Simulation summary

tetragonal AgIn2Sn (P4mm) was studied in PBEsol, where its lowest zone-centre optic mode frequency (negative when imaginary) equals 23.55 cm⁻¹.

Within r2SCAN+D3(BJ), As2Se3 (C2/m) (-3% uniaxial strain along [100]) is found to have a lowest zone-centre optic mode frequency (negative when imaginary) of 46.25 cm⁻¹.

trigonal AlBGa2P4 (P3m1) was studied in PBEsol, where its lowest zone-centre optic mode frequency (negative when imaginary) equals 66.93 cm⁻¹.

Within rVV10, orthorhombic C2CuN3 (Cmcm) ((001) in-plane biaxial strain of -2%) is found to have a lowest zone-centre optic mode frequency (negative when imaginary) of 10.31 cm⁻¹.

Sb2Te3 (I41md) (on the lattice of In2Te3) was studied in PET-OMat-S (machine-learned potential), where its lowest zone-centre optic mode frequency (negative when imaginary) equals -47.75 cm⁻¹.

Within r2SCAN, ScHfTaO6 (P42nm) is found to have a lowest zone-centre optic mode frequency (negative when imaginary) of 64.18 cm⁻¹, a mean high-frequency relative permittivity of 4.667, a mean long-wavelength refractive index of 2.160 and an optical birefringence (extraordinary minus ordinary) of 0.119.

rhombohedral Cu2O5Zn3 (R3m) (at the lattice parameters of Cd2Zn3O5) was studied in SevenNet-0 (machine-learned potential), where its lowest zone-centre optic mode frequency (negative when imaginary) equals 49.40 cm⁻¹.

rhombohedral PtSe (R3m) ((0001) in-plane biaxial strain of +3%) was studied in r2SCAN, where its lowest zone-centre optic mode frequency (negative when imaginary) equals 73.87 cm⁻¹.

Within r2SCAN, tetragonal Cl2CuK (I-42d) is found to have a lowest zone-centre optic mode frequency (negative when imaginary) of 46.80 cm⁻¹, a mean high-frequency relative permittivity of 3.133 and a mean long-wavelength refractive index of 1.770.

Within PET-OMAD-S+D3(BJ) (machine-learned potential), tetragonal Br5ClCs2Sn (I4mm) is found to have a lowest zone-centre optic mode frequency (negative when imaginary) of 37.45 cm⁻¹.

rhombohedral NaH3N3C3O3Cl (R3m) was studied in PBEsol, where its lowest zone-centre optic mode frequency (negative when imaginary) equals 54.55 cm⁻¹, its mean high-frequency relative permittivity equals 2.347, its mean long-wavelength refractive index equals 1.532 and its optical birefringence (extraordinary minus ordinary) equals -0.251.

tetragonal AsAu (P4/nmm) was studied in r2SCAN+rVV10, where its lowest zone-centre optic mode frequency (negative when imaginary) equals -106.5 cm⁻¹.

Within HSE06, WO3 (P-421m) (-1.5% biaxial strain in the (100) plane) is found to have a lowest zone-centre optic mode frequency (negative when imaginary) of 35.82 cm⁻¹.

Within rVV10, NbSnS2Se2 (P-6m2) (at 1.5 GPa) is found to have a lowest zone-centre optic mode frequency (negative when imaginary) of 30.98 cm⁻¹.

monoclinic ordered HgSe0.5S0.5 (C2/m) was studied in r2SCAN, where its lowest zone-centre optic mode frequency (negative when imaginary) equals -62.78 cm⁻¹.

Within r2SCAN, rhombohedral CaO6Sb2Sn (R3) (remark: doubtful) is found to have a lowest zone-centre optic mode frequency (negative when imaginary) of 35.97 cm⁻¹, a mean high-frequency relative permittivity of 3.765, a mean long-wavelength refractive index of 1.940 and an optical birefringence (extraordinary minus ordinary) of -0.059.